Nb4W2Mo3 in P-3m1 by PET-OMat-S (machine-learned potential) -> ΔH_f -0.07 eV per atom